Calculated properties

Within r2SCAN+U, SnMn$_2$MgO$_6$ (R3) is found to have a m$_h$ (∥ ab) of 1.4 m0 and an effective mass of holes in the c direction of 1.6 m0. Sc$_2$TmLi$_3$Se$_6$ (C2/m) was studied in r2SCAN, where its electron DOS effective mass equals 1.4 m0, its effective density of states in the conduction band at room temperature equals 4e+19 cm^-3, its CB1–CB2 separation equals 0.30 eV, its hole effective mass equals 0.70 m0, its hole density-of-states effective mass equals 1.8 m0 and its N$_V$ (300 K) equals 5.8e+19 cm^-3. NpK$_2$I$_4$Cl$_2$ (C2/m) was studied in r2SCAN+U, where its E above hull equals 52 meV atom⁻¹ and its theoretical density equals 4.06 g/cc. Zn$_5$MgS$_2$Se$_2$Te$_2$ (P1) was studied in PBEsol (remark: doubtful), where its static dielectric constant κ equals 10.2. NiCo$_4$Cr (P4/mmm) was studied in r2SCAN, where its ε$_2$ at 0.5 eV excluding the intraband (Drude) term equals 90, its ε$_2$ at 0.75 eV excluding the intraband (Drude) term equals 88, its ε$_2$ at 1 eV excluding the intraband (Drude) term equals 59, its ε$_2$ at 1.25 eV excluding the intraband (Drude) term equals 43, its ε$_2$ at 1.5 eV excluding the intraband (Drude) term equals 36 and its ε$_2$ at 2 eV excluding the intraband (Drude) term equals 28. Within r2SCAN+rVV10 with HSE06 band edges, cubic InP (110)/cubic LaAlO$_3$ (110) is found to have an E$_v$(InP) - E$_v$(LaAlO$_3$) of 2.60 eV and an E$_c$(InP) - E$_c$(LaAlO$_3$) of -0.888 eV. Within r2SCAN+rVV10 and r2SCAN, C$_8$H$_{14}$O$_{12}$Sr$_2$ (P2$_1$/c) is found to have an electron Fröhlich coupling constant of 7.95, a Frohlich coupling strength for holes of 10.4 and an averaged LO-phonon energy E$_{LO}$ of 48 meV. Within PET-MAD-S 1.6+D3(BJ) (machine-learned potential), Au$_2$AgK$_2$FrAs$_2$ (C2/m) is found to have a lowest zone-center optical phonon frequency (negative if imaginary) of 41.47 cm^-1.